N2Sb3Sr7 [I4/mmm, No. 139] by r2SCAN+rVV10 → plasma frequency 1.74 eV, root-mean-square Fermi velocity 3.07 ×10⁵ m/s, λ × ρ_0 51.7 ×10⁻¹⁶ Ω m², lowest Drude plasma frequency 0.83 eV, ħω_p (max) 2.05 eV, product of bulk resistivity and mean free path (ρ_0λ) along the optimal axis 37.3 ×10⁻¹⁶ Ω m²